TiSi2(001) (Fddd) on hexagonal Ba4Ta2O9(0001) by r2SCAN+rVV10 => shortest distance across the interface 3.38 angstrom, interfacial dipole 0.476 eV